K2CdSnO4 (C2) by r2SCAN+rVV10 => unit cell volume (Z = 2) 274.4 Å³
L12 Cu3Au by AM05 => volume of the unit cell 51.15 Å³, number of atoms in the cell 4